Simulation summary

Within DFT-HSE06, anti-CdI2-type tantalum hemicarbide is found to have a volume of the unit cell (Z = 1) of 41.22 Å³.